Computed values

Task: estimate the r²SCAN result for cubic perovskite MoNaO3 (remark: the magnetic order is undecided).
Answer: net moment 0.17 μB per formula unit

Q: What does r²SCAN give for Y3SiS2 (No. 71)?
A: The net moment is 0.00 μB per formula unit.

Q: What does r2SCAN+rVV10 give for Mg3LaN3 (No. 7)?
A: The net moment is 0.00 μB per formula unit.

Task: estimate the r²SCAN result for shandite Sn2Co3S2.
Answer: net moment 1.00 μB per formula unit

Q: What does r²SCAN give for InRh2Y2 (No. 127)?
A: The net moment is 0.00 μB per formula unit.

Q: What does r2SCAN+D4 give for TmOBr (No. 129) (remark: 4f moments left out)?
A: The net moment is 0.00 μB per formula unit.

Q: What does r²SCAN give for FeNiCuGe (Pmmm)?
A: The net moment is 0.00 μB per formula unit.

Q: What does r²SCAN give for CsLaRu4As4 (P4mm) (remark: the magnetic order is undecided)?
A: The net moment is 0.00 μB per formula unit.

Q: What does HSE06 give for Zn3K2Se4 (No. 72)?
A: The net moment is 0.00 μB per formula unit.

Q: What does r²SCAN give for Rh7Mg4As6 (No. 229)?
A: The net moment is 0.00 μB per formula unit.

Task: estimate the r2SCAN+rVV10 result for Sc5As4Se (I4/m).
Answer: net moment 0.00 μB per formula unit

Q: What does r²SCAN give for Zn2Li3SbO6 (No. 12)?
A: The net moment is 0.00 μB per formula unit.